First-principles data

HSE gives CaMg2MnSe4 [Fmmm] a formation enthalpy of -1.47 eV/atom.
r2SCAN+rVV10 predicts that triclinic Zr2CO6 [P-1, triclinic] has a formation enthalpy of -2.95 eV/atom.
PET-OMat-S (machine-learned potential) predicts that trigonal AuAgPd2In2 [P3m1, trigonal] has a formation enthalpy of -0.31 eV/atom.
r²SCAN gives tetragonal Nb5C4 [I4/m, tetragonal] a formation enthalpy of -0.67 eV/atom.
GGA-PBEsol gives rhombohedral CuAlSn2O6 [R3, rhombohedral] a formation enthalpy of -1.71 eV/atom.
GGA-PBEsol predicts that SrAuH3 [R3m] has a formation enthalpy of -0.37 eV/atom.
r²SCAN predicts that a configurationally random alloy of Sn0.067Zn0.933S [F-43m, cubic] (remark: The cell didn't keep the structure that is given, since its atoms moved up to 1.4 Å from their sites and the atoms of one kind of site moved 0.31 Å together, so its values are those of a distorted form) has a formation enthalpy of -0.90 eV/atom.
PET-MAD-S 1.6 (machine-learned potential) predicts that TaRh6Au2 [Immm] has a formation enthalpy of -0.19 eV/atom.
r²SCAN gives triclinic ordered Zr0.75Ti0.25Mn2 [P1, triclinic] a formation enthalpy of -0.13 eV/atom.
r2SCAN+rVV10 gives orthorhombic Ba4OSe3 [Pmm2, orthorhombic] a formation enthalpy of -2.38 eV/atom.
r²SCAN gives tetragonal CrPt12Sn3 [P4/mmm, tetragonal] a formation enthalpy of -0.36 eV/atom.
r²SCAN gives tetragonal Pt2PdSn [P4/mmm, tetragonal] a formation enthalpy of -0.45 eV/atom.
GGA-PBEsol gives Ba2ZrTiO6 [Fm-3m] a formation enthalpy of -3.30 eV/atom.
r2SCAN+rVV10 gives monoclinic Cs3BiSc2Te6 [C2/m, monoclinic] a formation enthalpy of -1.23 eV/atom.
r2SCAN+SOC predicts that orthorhombic YRhPt [Imma, orthorhombic] has a formation enthalpy of -1.00 eV/atom.
optB88-vdW gives tetragonal Ni2CuAuSn8 [I4/mmm, tetragonal] (remark: doubtful: it includes the strain energy of another functional's geometry) a formation enthalpy of -0.07 eV/atom.
r2SCAN+U predicts that trigonal Tl3Mn2VF9 [P-3m1, trigonal] has a formation enthalpy of -2.59 eV/atom.
LDA predicts that triclinic Mg2Zn3CdO6 [P1, triclinic] (remark: doubtful: it includes the strain energy of another functional's geometry) has a formation enthalpy of -2.04 eV/atom.
r2SCAN+rVV10 gives monoclinic K(NH3)2Cl [C2/c, monoclinic] a formation enthalpy of -0.72 eV/atom.
LDA gives tetragonal Y3PdLiAg [I4/mmm, tetragonal] (remark: doubtful: it includes the strain energy of another functional's geometry) a formation enthalpy of -0.37 eV/atom.
r²SCAN predicts that orthorhombic Hf3NbN4 [Pmm2, orthorhombic] has a formation enthalpy of -1.44 eV/atom.
r2SCAN+rVV10 predicts that monoclinic Tl3Ca2UTe6 [C2/m, monoclinic] has a formation enthalpy of -1.03 eV/atom.
PET-MAD-S 1.6 (machine-learned potential) predicts that tetragonal MgAgHf2Zr2Pd2 [P4mm, tetragonal] (3 + 3 superlattice) has a formation enthalpy of -0.38 eV/atom.
TM predicts that rhombohedral ordered SnS1.5Se0.25Te0.25 [R3m, rhombohedral] (remark: doubtful: it includes the strain energy of another functional's geometry) has a formation enthalpy of -0.49 eV/atom.